Formula	Method	Result
LaH₂ (110)/AlInAs₂ (112) [zincblende (110)] stack	r2SCAN+rVV10	minimum distance across the interface d_min 2.78 Å; dipole potential step across the interface -2.21 eV
WSi₂ (001)/CuRhO₂ (10-14) stack	r2SCAN+rVV10	minimum distance across the interface d_min 1.71 Å
Nb₅Si₃ (110)/CsPbCl₃ (110) stack	r2SCAN+rVV10	minimum distance across the interface d_min 2.36 Å; dipole potential step across the interface -1.32 eV
Dy (10-10)/TlAlF₄ (001) stack	r2SCAN+rVV10	minimum distance across the interface d_min 2.21 Å; dipole potential step across the interface 1.51 eV
Al (111)/Se (10-10) stack	r2SCAN+rVV10	minimum distance across the interface d_min 2.31 Å; dipole potential step across the interface -0.783 eV
CaAg (001)/Ba₂ZrO₄ (001) stack	r2SCAN+rVV10	minimum distance across the interface d_min 2.22 Å; dipole potential step across the interface 2.60 eV
P3121 GeO2(10-11) on I41/a HfGeO4(001)	r2SCAN+rVV10	minimum distance across the interface d_min 1.84 Å
LiPd (10-10)/CaS (100) stack	r2SCAN+rVV10	minimum distance across the interface d_min 2.41 Å
LuNbO₄ (010)/Si (111) stack	r2SCAN+rVV10	minimum distance across the interface d_min 1.70 Å
P-3m1 PtSe2(0001) on R-3m KLaTe2(11-20)	r2SCAN+rVV10	minimum distance across the interface d_min 3.15 Å; dipole potential step across the interface 0.776 eV
TiRu (111)/Bi₂Te₂Se (0001) stack	r2SCAN+rVV10	minimum distance across the interface d_min 2.74 Å
ThNi₂ (10-11)/BeSe (100) stack	r2SCAN+rVV10	minimum distance across the interface d_min 2.12 Å; dipole potential step across the interface -0.960 eV
Y₄C₅ (010)/BaMoO₄ (101) stack	r2SCAN+rVV10	minimum distance across the interface d_min 2.30 Å; dipole potential step across the interface 1.44 eV
SmRh (111)/YOF (0001) stack	r2SCAN+rVV10	minimum distance across the interface d_min 2.30 Å; dipole potential step across the interface 0.942 eV
TiAl (101)/TaP (001) stack, fit 3	r2SCAN+rVV10	minimum distance across the interface d_min 2.58 Å; contact potential difference Φ(TiAl) − Φ(TaP) -0.0621 eV
LaMg₃ (100)/SrHCl (001) stack	r2SCAN+rVV10	minimum distance across the interface d_min 2.93 Å; dipole potential step across the interface 0.415 eV
IrAs₃ (100)/ZnGa₂O₄ (100) stack	r2SCAN+rVV10	minimum distance across the interface d_min 1.79 Å
Ta (110)/CdGeAs₂ (110) stack	r2SCAN+rVV10	minimum distance across the interface d_min 2.52 Å; dipole potential step across the interface 0.482 eV
Cu₃VSe₄ (110)/NaI (110) stack	r2SCAN+rVV10	minimum distance across the interface d_min 2.55 Å
CaF₂ (111)/Si (111) stack, fit 3	r2SCAN+rVV10	minimum distance across the interface d_min 1.75 Å
ZnSe (100)/Ga₂AsP (001) [zincblende (100)] stack, fit 4	r2SCAN+rVV10	closest atomic contact across the interface 2.31 Å
CuAu₃ (110)/LaTaO₄ (100) stack	r2SCAN+rVV10	minimum distance across the interface d_min 1.98 Å; dipole potential step across the interface 1.35 eV
I41md TaP(001) on Pmmn Cu3Al(001)	r2SCAN+rVV10	minimum distance across the interface d_min 2.48 Å; contact potential difference Φ(TaP) − Φ(Cu₃Al) -0.136 eV
P63/mmc NiSb(0001) on Pm-3m YB6(111), fit 2	r2SCAN+rVV10	minimum distance across the interface d_min 1.98 Å
W₂B (101)/Cu₂HgSiTe₄ (110) stack	r2SCAN+rVV10	minimum distance across the interface d_min 2.01 Å; dipole potential step across the interface -0.41 eV
YGe (001)/AlGa₃N₄ (010) [wurtzite (11-20)] stack	r2SCAN+rVV10	minimum distance across the interface d_min 1.99 Å; dipole potential step across the interface -1.17 eV
P63/mmc Ti(0001) on C2/c BiVO4(110)	r2SCAN+rVV10	minimum distance across the interface d_min 1.86 Å; dipole potential step across the interface 0.991 eV
Sr₂Nb₅O₉ (001)/Te (10-10) stack	r2SCAN+rVV10	minimum distance across the interface d_min 3.08 Å; dipole potential step across the interface -3.15 eV
Nb₂C (100)/BiTaO₄ (100) stack	r2SCAN+rVV10	minimum distance across the interface d_min 1.90 Å
WP₂ (010)/triclinic HfZrO₄ (001) [baddeleyite (001)] stack	r2SCAN+rVV10	minimum distance across the interface d_min 1.63 Å; dipole potential step across the interface 0.46 eV
Nb₃Te (100)/InSbS₃ (001) stack	r2SCAN+rVV10	minimum distance across the interface d_min 2.38 Å; dipole potential step across the interface -0.93 eV
NbAs (001)/SiO₂ (001) [P4₁2₁2] stack	r2SCAN+rVV10	minimum distance across the interface d_min 2.16 Å